Calculated properties

orthorhombic Y2TiSnO7 (space group Imma, #74), electrons as charge carriers by HSE06 + SOC => thermopower at 300 K for a doping level of 1e+18 cm⁻³ -562 uV/K, thermopower at 300 K for a doping level of 1e+19 cm⁻³ -365 uV/K, thermopower at 300 K for a doping level of 1e+20 cm⁻³ -180 uV/K, thermopower at 300 K for a doping level of 1e+21 cm⁻³ -63 uV/K
κ-Co3AlC (space group Pm-3m, #221), silicon incorporated on the aluminum sublattice, 25% Si doping by DFT-LDA => density of states within about 0.4 eV of the Fermi energy 0.659 states/eV per atom